First-principles data

compound, symmetry, case, theory, remark, surface formation energy [J/m²]
Pb4Sn2TaAsO13, No. 5, (10-1) slab, r2SCAN, perhaps lowered by a distortion, 0.94
BaGeF6, R-3, "(10-10) surface, ending in F over F and F", r2SCAN, -, 0.38
beta1-Ni3Si, -, "(311) slab, film thickness 6.3 Å", PBEsol, -, 2.63
chalcopyrite BeGeP2, -, (112) slab, r²SCAN+rVV10, may be polar, 1.48